AcUHfO6 in P-31c / HSE06 / calculated least direct gap 3.86 eV
CsCuCl3 in C2/m / r2SCAN+rVV10 / net moment 0.20 μB/atom
Ca4S3Se in P4/mmm, at 0.5 GPa / PBEsol / lowest optical phonon at the zone centre (negative if imaginary) 73.31 cm⁻¹ / mean electronic relative permittivity 5.391 / long-wavelength refractive index (mean over directions) 2.322 / birefringence (extraordinary less ordinary index) -0.004
In2S3 in R-3c, Ni atom occupying an In lattice site, 1 in 12 / PBEsol+DMFT / largest lasting moment of a d shell in the paramagnet 0.777 μB / largest instantaneous moment of a d shell 1.289 μB